Computed values

With r2SCAN meta-GGA, we obtain for Sc₃Hf₃OsSb₂ in P6̄2m a unit cell volume (9 atoms) of 198.6 Å³. Calculations on La₁₁In₈Ga₁₂HfO₄₈ in F222 with r²SCANh yield a unit cell volume of 4285 Å³, a number of formula units Z of 4 and a volume per atom of 13.39 Å³. With r²SCAN+D3(BJ)-ATM, we obtain for MgCd2Zn3Te6 in Cm a unit cell volume (24 atoms) of 747.3 Å³. With PET-MAD-S 1.6 (machine-learned potential), we obtain for cubic perovskite CsCaF3 in Pm-3m a unit cell volume of 92.12 Å³ and a number of formula units Z of 1. Calculations on α-manganous sulfate with DFT (PBE) yield a unit cell volume of 301.5 Å³, a number of atoms in the cell of 24 and a volume per atom of 12.56 Å³. With r2SCAN meta-GGA, we obtain for SrTiIr in P4/nmm a unit cell volume (Z = 2) of 155.0 Å³. Calculations on Y₄PTe₃ in Pm3̄m with DFT (PBEsol) yield a unit cell volume of 211.9 Å³ and a number of formula units Z of 1. Calculations on cubic Laves phase lanthanum dialuminide in Fd3̄m with DFT (PBEsol) yield a unit cell volume (24 atoms) of 523.3 Å³. Calculations on CeReC2 in Pnma with r2SCAN meta-GGA yield a unit cell volume (Z = 4) of 210.1 Å³ and a volume per atom of 13.13 Å³. Calculations on Na2CaNI in P4/mmm with optB86b-vdW (remark: doubtful) yield a unit cell volume (Z = 1) of 112.5 Å³. Calculations on NaMg₂Pt in Fm3̄m with r2SCAN meta-GGA yield a unit cell volume (Z = 4) of 288.6 Å³. Calculations on CdGa₂SiO₆ in R3 with DFT (PBEsol) yield a unit cell volume (hexagonal axes) of 596.6 Å³ and a number of atoms in the cell of 60. With MACE-MPA-0 (machine-learned potential), we obtain for Sn₂Zn₃Te₅ in I4̄m2 a unit cell volume (20 atoms) of 721.7 Å³. With N12, we obtain for CaB2Se4 in Cccm a unit cell volume of 574.8 Å³ and a number of atoms in the cell of 28. With r2SCAN meta-GGA, we obtain for NbMoCu₂Al₄ in C2 a unit cell volume (48 atoms) of 699.7 Å³. Calculations on Ca₃Cd in Pm3̄m with r2SCAN meta-GGA yield a unit cell volume (4 atoms) of 135.8 Å³.